DFT results

Sr$_2$GeS$_8$O$_{28}$ [P2$_1$/c]
functional: r2SCAN
elastic stiffness constant C$_{44}$: 18.6 GPa
elastic stiffness constant C$_{55}$: 15.3 GPa
elastic stiffness constant C$_{66}$: 13.3 GPa
elastic stiffness constant C$_{15}$: -4.1 GPa
elastic stiffness constant C$_{25}$: -3.4 GPa
elastic stiffness constant C$_{35}$: -3.4 GPa

Mn$_2$(PO$_4$)Cl [Pna2$_1$]
functional: r2SCAN+U
one-dimensional r.m.s. amplitude of vibration of manganese atoms at 0 K: 0.047 Å
one-dimensional r.m.s. amplitude of vibration of phosphorus atoms at 0 K: 0.042 Å
one-dimensional r.m.s. amplitude of vibration of oxygen atoms at 0 K: 0.061 Å
one-dimensional r.m.s. amplitude of vibration of chlorine atoms at 0 K: 0.061 Å

PtTiNb$_2$S$_8$ [P3m1], +1.2% biaxial strain in the (0001) plane
functional: r2SCAN+D3(BJ)
lowest q = 0 optical phonon frequency ν$_{opt}$ (minus sign if imaginary): 22.17 1/cm

Mg$_2$Sn$_2$AsP$_3$ [C2]
functional: HSE06
calculated smallest direct gap: 1.92 eV